Calculated properties

Within r2SCAN with HSE06 band edges, Li vacancy in Li7NbO6 in R3 (site 9b at 0.02 0.73 0.56) (remark: further charges may be stable; The perfect crystal gains by a distortion that a defect or a carrier set off in another calculation, so it is probably unstable at 0 K, and these numbers are for the undistorted form) is found to have a no-phonon line energy for electron trapping by the defect in charge state 0 of 3.97 eV, a relaxation energy E_rel (electron capture, initial charge 0) of 1.35 eV, an average phonon energy ⟨ħω⟩ for electron trapping at a defect of charge 0 of 65 meV, a lower limit on the Huang–Rhys factor for electron capture by a center of charge 0 of 20.9, a classical electron capture barrier ΔEb (initial charge 0) of 1.27 eV and a luminescence peak if a centre of charge 0 captures an electron radiatively of 2.62 eV.
Within r2SCAN with HSE06 band edges, an O_i center in lithium metahafnate in C2/c is found to have a no-phonon line energy for electron trapping by the defect in charge state -1 of 2.55 eV, a relaxation energy E_rel (electron capture, initial charge -1) of 1.76 eV and an average phonon energy ⟨ħω⟩ for electron trapping at a defect of charge -1 of 68 meV.
A N_O center in titanite-type CaAlSiO4F (site 8f at 0.1 0.21 0.61) was studied in r2SCAN with HSE06 band edges, where its no-phonon line energy for electron trapping by the defect in charge state 0 equals 4.33 eV, its relaxation energy E_rel (electron capture, initial charge 0) equals 1.49 eV, its average phonon energy ⟨ħω⟩ for electron trapping at a defect of charge 0 equals 77 meV, its lower limit on the Huang–Rhys factor for electron capture by a center of charge 0 equals 19.4, its classical electron capture barrier ΔEb (initial charge 0) equals 1.36 eV and its luminescence peak if a centre of charge 0 captures an electron radiatively equals 2.85 eV.
Within r2SCAN with HSE06 band edges, a Zr_Sb center in antimonous sulfate in P21/c (site 4e at 0.12 0.2 0.44) is found to have a zero-phonon transition energy for hole capture by the q = 0 defect of 4.16 eV, a reorganisation energy λ for hole capture by a centre of charge 0 of 1.17 eV, a mean phonon energy Eph for capture of a hole by the 0 charge state of 90 meV, a luminescence band maximum for radiative capture of a hole by the defect with charge 0 of 3.00 eV and a photoluminescence linewidth at 300 K for recombination of a valence-band hole with the defect in charge state 0 of 0.79 eV.
Within r2SCAN+rVV10 with HSE06 band edges, a Zr_La center in LaMg3Bi3 in R-3 (remark: further charges may be stable) is found to have a no-phonon line energy for electron trapping by the defect in charge state +1 of 0.55 eV, a relaxation energy E_rel (electron capture, initial charge +1) of 0.09 eV, a luminescence peak if a centre of charge +1 captures an electron radiatively of 0.46 eV and a PL FWHM (300 K, electron capture, initial charge +1) of 0.16 eV.
A Ni_Cu center in CuInSiS4 in I-4 was studied in r2SCAN with HSE06 band edges, where its no-phonon line energy for electron trapping by the defect in charge state +1 equals 1.65 eV, its relaxation energy E_rel (electron capture, initial charge +1) equals 0.24 eV, its average phonon energy ⟨ħω⟩ for electron trapping at a defect of charge +1 equals 37 meV, its lower limit on the Huang–Rhys factor for electron capture by a center of charge +1 equals 6.6, its classical electron capture barrier ΔEb (initial charge +1) equals 2.07 eV and its luminescence peak if a centre of charge +1 captures an electron radiatively equals 1.41 eV.
A Cl_O center in divanadium pentoxide in Pnma (site 4c at 0.29 0.25 0.88) was studied in r2SCAN+rVV10 with HSE06 band edges, where its zero-phonon transition energy for hole capture by the q = 0 defect equals 2.65 eV, its reorganisation energy λ for hole capture by a centre of charge 0 equals 0.30 eV, its mean phonon energy Eph for capture of a hole by the 0 charge state equals 83 meV and its luminescence band maximum for radiative capture of a hole by the defect with charge 0 equals 2.35 eV.
K on Ba's site in BaAl(BO3)F2 in P-62c was studied in r2SCAN with HSE06 band edges (remark: further charges may be stable), where its no-phonon line energy for electron trapping by the defect in charge state 0 equals 6.58 eV, its relaxation energy E_rel (electron capture, initial charge 0) equals 1.62 eV, its average phonon energy ⟨ħω⟩ for electron trapping at a defect of charge 0 equals 90 meV, its lower limit on the Huang–Rhys factor for electron capture by a center of charge 0 equals 18.0, its classical electron capture barrier ΔEb (initial charge 0) equals 3.79 eV and its luminescence peak if a centre of charge 0 captures an electron radiatively equals 4.96 eV.
Within r2SCAN+rVV10 with HSE06 band edges, a Sn_Sb center in Na2AuSb in Cmcm is found to have a zero-phonon transition energy for hole capture by the q = -1 defect of 0.42 eV, a reorganisation energy λ for hole capture by a centre of charge -1 of 0.14 eV, a luminescence band maximum for radiative capture of a hole by the defect with charge -1 of 0.29 eV and a photoluminescence linewidth at 300 K for recombination of a valence-band hole with the defect in charge state -1 of 0.20 eV.
Within r2SCAN with HSE06 band edges, a Cl_S center in ZnP2S6 in C2/c (site 8f at 0.11 0.09 0.59) is found to have a no-phonon line energy for electron trapping by the defect in charge state 0 of 1.71 eV, a relaxation energy E_rel (electron capture, initial charge 0) of 0.88 eV, an average phonon energy ⟨ħω⟩ for electron trapping at a defect of charge 0 of 34 meV, a lower limit on the Huang–Rhys factor for electron capture by a center of charge 0 of 25.8, a classical electron capture barrier ΔEb (initial charge 0) of 0.20 eV and a luminescence peak if a centre of charge 0 captures an electron radiatively of 0.83 eV.
A Eu_Ga center in Ga3Al2P3S3 in Pmm2 (site 2h at 0.5 0.17 0.49) was studied in r2SCAN with HSE06 band edges, where its no-phonon line energy for electron trapping by the defect in charge state 0 equals 1.51 eV, its relaxation energy E_rel (electron capture, initial charge 0) equals 0.14 eV, its luminescence peak if a centre of charge 0 captures an electron radiatively equals 1.37 eV and its PL FWHM (300 K, electron capture, initial charge 0) equals 0.20 eV.
A N_S center in AsS2 in P21 (site 2a at 0.32 0.51 0.98) was studied in r2SCAN+rVV10 with HSE06 band edges, where its no-phonon line energy for electron trapping by the defect in charge state 0 equals 1.19 eV, its relaxation energy E_rel (electron capture, initial charge 0) equals 0.41 eV, its average phonon energy ⟨ħω⟩ for electron trapping at a defect of charge 0 equals 36 meV, its lower limit on the Huang–Rhys factor for electron capture by a center of charge 0 equals 11.4, its classical electron capture barrier ΔEb (initial charge 0) equals 0.38 eV and its luminescence peak if a centre of charge 0 captures an electron radiatively equals 0.79 eV.
A Ga_Ge center in GeAs2O4 in P21/c was studied in r2SCAN with HSE06 band edges, where its no-phonon line energy for electron trapping by the defect in charge state 0 equals 2.24 eV, its relaxation energy E_rel (electron capture, initial charge 0) equals 1.38 eV, its average phonon energy ⟨ħω⟩ for electron trapping at a defect of charge 0 equals 43 meV, its lower limit on the Huang–Rhys factor for electron capture by a center of charge 0 equals 31.7, its classical electron capture barrier ΔEb (initial charge 0) equals 0.14 eV and its luminescence peak if a centre of charge 0 captures an electron radiatively equals 0.87 eV.
Within r2SCAN with HSE06 band edges, a H_i center in lithium hexatitanate in C2/m is found to have a zero-phonon transition energy for hole capture by the q = 0 defect of 3.92 eV, a reorganisation energy λ for hole capture by a centre of charge 0 of 0.74 eV, a mean phonon energy Eph for capture of a hole by the 0 charge state of 90 meV, a lower bound on the HR factor for hole capture at charge 0 of 8.2, a classical activation barrier to radiationless hole capture at a centre of charge 0 of 3.44 eV and a luminescence band maximum for radiative capture of a hole by the defect with charge 0 of 3.18 eV.
A Li_Zn center in RbZn2(HPO4)(PO4) in P-1 (site 2i at 0.31 0.39 0.89) was studied in r2SCAN with HSE06 band edges (remark: further charges may be stable), where its no-phonon line energy for electron trapping by the defect in charge state 0 equals 3.95 eV, its relaxation energy E_rel (electron capture, initial charge 0) equals 1.46 eV, its average phonon energy ⟨ħω⟩ for electron trapping at a defect of charge 0 equals 82 meV, its lower limit on the Huang–Rhys factor for electron capture by a center of charge 0 equals 17.8, its classical electron capture barrier ΔEb (initial charge 0) equals 1.06 eV and its luminescence peak if a centre of charge 0 captures an electron radiatively equals 2.49 eV.
A Sn_Bi center in Ba2Bi2O5 in P21/c was studied in r2SCAN with HSE06 band edges, where its zero-phonon transition energy for hole capture by the q = -1 defect equals 1.48 eV, its reorganisation energy λ for hole capture by a centre of charge -1 equals 0.85 eV, its mean phonon energy Eph for capture of a hole by the -1 charge state equals 36 meV, its lower bound on the HR factor for hole capture at charge -1 equals 23.8, its classical activation barrier to radiationless hole capture at a centre of charge -1 equals 0.12 eV and its luminescence band maximum for radiative capture of a hole by the defect with charge -1 equals 0.63 eV.
A V_Ca center in ordered Sr0.8Ca0.2O in I4/m was studied in r2SCAN with HSE06 band edges, where its no-phonon line energy for electron trapping by the defect in charge state -1 equals 3.73 eV, its relaxation energy E_rel (electron capture, initial charge -1) equals 0.80 eV, its average phonon energy ⟨ħω⟩ for electron trapping at a defect of charge -1 equals 39 meV, its lower limit on the Huang–Rhys factor for electron capture by a center of charge -1 equals 20.4, its classical electron capture barrier ΔEb (initial charge -1) equals 2.67 eV and its luminescence peak if a centre of charge -1 captures an electron radiatively equals 2.93 eV.
O vacancy in Zr(PO4)F in C2/c (site 8f at 0.16 0.01 0.41) was studied in r2SCAN with HSE06 band edges, where its zero-phonon transition energy for hole capture by the q = -1 defect equals 5.40 eV, its reorganisation energy λ for hole capture by a centre of charge -1 equals 1.04 eV, its mean phonon energy Eph for capture of a hole by the -1 charge state equals 87 meV, its lower bound on the HR factor for hole capture at charge -1 equals 12.0, its classical activation barrier to radiationless hole capture at a centre of charge -1 equals 4.56 eV and its luminescence band maximum for radiative capture of a hole by the defect with charge -1 equals 4.36 eV.
A Cl_O center in Y2Mo4O15 in P21/c (site 4e at 0.28 0.65 0.08) was studied in r2SCAN with HSE06 band edges (remark: further charges may be stable), where its zero-phonon transition energy for hole capture by the q = 0 defect equals 3.52 eV, its reorganisation energy λ for hole capture by a centre of charge 0 equals 0.90 eV, its mean phonon energy Eph for capture of a hole by the 0 charge state equals 77 meV, its classical activation barrier to radiationless hole capture at a centre of charge 0 equals 1.92 eV, its luminescence band maximum for radiative capture of a hole by the defect with charge 0 equals 2.62 eV and its photoluminescence linewidth at 300 K for recombination of a valence-band hole with the defect in charge state 0 equals 0.65 eV.
Within r2SCAN with HSE06 band edges, a Hf_i center in Hf2N2Se in P63/mmc (remark: further charges may be stable) is found to have a no-phonon line energy for electron trapping by the defect in charge state +4 of 0.90 eV, a relaxation energy E_rel (electron capture, initial charge +4) of 0.33 eV, an average phonon energy ⟨ħω⟩ for electron trapping at a defect of charge +4 of 48 meV, a lower limit on the Huang–Rhys factor for electron capture by a center of charge +4 of 6.9, a classical electron capture barrier ΔEb (initial charge +4) of 0.25 eV and a luminescence peak if a centre of charge +4 captures an electron radiatively of 0.57 eV.
Within DD-RSH-CAM, a Mg_Y center in yttrium orthoscandate in Ibca (site 8e at 0 0.25 0.04) is found to have a no-phonon line energy for electron trapping by the defect in charge state 0 of 4.76 eV, a relaxation energy E_rel (electron capture, initial charge 0) of 1.62 eV, an average phonon energy ⟨ħω⟩ for electron trapping at a defect of charge 0 of 54 meV, a lower limit on the Huang–Rhys factor for electron capture by a center of charge 0 of 30.1, a classical electron capture barrier ΔEb (initial charge 0) of 1.53 eV and a luminescence peak if a centre of charge 0 captures an electron radiatively of 3.15 eV.
Within r2SCAN with HSE06 band edges, a F_O center in ordered Hf0.5Zr0.5O2 in P21 (site 2a at 0.43 0.14 0.37) is found to have a zero-phonon transition energy for hole capture by the q = 0 defect of 4.94 eV, a reorganisation energy λ for hole capture by a centre of charge 0 of 0.79 eV, a mean phonon energy Eph for capture of a hole by the 0 charge state of 70 meV, a lower bound on the HR factor for hole capture at charge 0 of 11.4, a classical activation barrier to radiationless hole capture at a centre of charge 0 of 5.42 eV and a luminescence band maximum for radiative capture of a hole by the defect with charge 0 of 4.15 eV.
A V_S center in scandium oxysulphide in P63/mmc was studied in r2SCAN with HSE06 band edges (remark: further charges may be stable), where its zero-phonon transition energy for hole capture by the q = +1 defect equals 1.66 eV, its reorganisation energy λ for hole capture by a centre of charge +1 equals 0.68 eV, its mean phonon energy Eph for capture of a hole by the +1 charge state equals 53 meV, its lower bound on the HR factor for hole capture at charge +1 equals 12.8, its classical activation barrier to radiationless hole capture at a centre of charge +1 equals 0.36 eV and its luminescence band maximum for radiative capture of a hole by the defect with charge +1 equals 0.99 eV.